Simulation summary

Formula & Space group & Theory & Result \\
\hline
Ta$_2$CrFe & Fm$\bar{3}$m & MACE-MPA-0 (machine-learned potential) & unit cell volume (Z = 4) 232.5 Å³; volume per atom 14.53 Å³ \\
LiYRhSb & F$\bar{4}$3m & vdW-DF & unit cell volume 307.6 Å³; number of formula units Z 4 \\
LaRhSiN & P4/nmm & optB88-vdW & unit cell volume (8 atoms) 132.9 Å³; volume per atom 16.61 Å³ \\
Rb$_2$PtS$_2$ & Immm & WC & unit cell volume 257.0 Å³; number of atoms in the cell 10 \\
AsTaO$_4$ & Cmmm & PBE & unit cell volume (12 atoms) 148.6 Å³ \\
Cu2GaAl2 & P-3m1 & PBEsol & unit cell volume (5 atoms) 72.68 Å³ \\
Sc$_2$HfPt$_2$ & P$\bar{3}$m1 & HSE06 & unit cell volume (5 atoms) 102.7 Å³; volume per atom 20.53 Å³ \\
ordered Ga$_{0.5}$Al$_{0.5}$P & P3m1 & LDA & unit cell volume (8 atoms) 158.6 Å³ \\